DFT results

BaSi2-type SrGe2 by r2SCAN+rVV10 -> unit cell volume (Z = 8) 637.7 Å³
Cs2CdF4 (space group I4/mmm) by GGA-PBE -> cell volume V (Z = 2) 311.1 Å³
ordered InP0.75As0.25 (space group R3m) by PET-OMAD-S (machine-learned potential) -> volume of the unit cell (hexagonal axes, 24 atoms) 626.2 Å³
LaCuSn3 (space group I4mm) by PET-OMAD-S (machine-learned potential) (remark: doubtful: it relaxed to a cell whose proportions differ from the given one's by over 8%) -> volume of the conventional unit cell 243.8 Å³, number of atoms in the cell 10
Fe2IrAl3 (space group P4/mmm) by r2SCAN meta-GGA -> conventional cell volume 73.10 Å³, number of atoms in the cell 6
SrCdSnH2 (space group P3m1) by GGA-PBEsol -> volume of the unit cell 91.77 Å³, number of formula units Z 1
ZrW2MoSe8 (space group Pmm2) by r2SCAN+D3(BJ) -> cell volume (12 atoms) 258.3 Å³
ErLuV2O8 (space group I-4) by HSE06 hybrid DFT -> volume of the conventional unit cell 276.3 Å³, number of atoms in the cell 24, volume per atom 11.51 Å³
Ti3TeO8 (space group P1) by r2SCAN meta-GGA -> unit cell volume (Z = 1) 217.9 Å³
Mg2CdN2 (space group I4/mmm) by r2SCAN meta-GGA -> volume of the unit cell 128.9 Å³, number of formula units Z 2, volume per atom 12.89 Å³
Zr3NbPd8 (space group C2/m) by PET-MAD-S 1.6 (machine-learned potential) -> cell volume (Z = 2) 403.6 Å³
GaAsO4·H2O (space group P-1) by r2SCAN meta-GGA -> unit cell volume (Z = 2) 172.3 Å³